Simulation summary

BaLaFeMoO6 in Amm2 by r²SCAN+U → volume of the conventional unit cell (Z = 4) 518.8 Å³, volume per atom 12.97 Å³
CoPtPd2 in Pmmm by EAM (force field) → unit-cell volume 55.48 Å³, number of formula units Z 1, volume per atom 13.87 Å³
Ba3Mg2Ag2Au4 in P-3m1 by r²SCAN → volume of the conventional unit cell 316.5 Å³, number of atoms in the cell 11
Ba3Al3Si in Imm2 by r²SCAN → cell volume (Z = 2) 468.4 Å³